r2SCAN run on SnP₂S₆ (No. 146) finished: theoretical least direct gap = 1.76 eV
r2SCAN run on AgAl₃As₂Se₂ (No. 115) finished: bulk modulus = 66 GPa
r2SCAN run on Na2Cu(NO3)4 (P21/c) finished: elastic constant (C46) = 1.3 GPa
r2SCAN+rVV10 run on K₃Sm₂SbTe₆ (No. 12) (remark: 4f levels left out) finished: energy above hull = 5 meV/atom, density = 5.05 g/cm³, formation energy with spin-orbit coupling = -1.300 eV/atom